DFT results

compound, symmetry, theory, result
BaAl4S7, Cmm2, r2SCANh, volume of the conventional unit cell (Z = 2) 538.8 Å³; volume per atom 22.45 Å³
tetragonal Zr18CsSi18Te18, "I4/mmm, no. 139", r2SCAN+rVV10, volume of the conventional unit cell (110 atoms) 3021 Å³; volume per atom 27.46 Å³
hexagonal Sr2KAsBr2, "P-6m2, no. 187", PBE+D3(BJ), volume of the conventional unit cell 201.1 Å³; number of atoms in the cell 6
ZnS, R3m, LDA, volume of the conventional unit cell (hexagonal axes) 449.0 Å³; number of atoms in the cell 24